Compound  Space group  Theory  Result
Be2Ge2PBi3  C2  r2SCAN+D3(BJ)  unit cell volume (16 atoms) 393.4 Å³
Mg4SnSi  P4/mmm  optB88-vdW  unit cell volume 143.9 Å³; number of formula units Z 1; volume per atom 23.99 Å³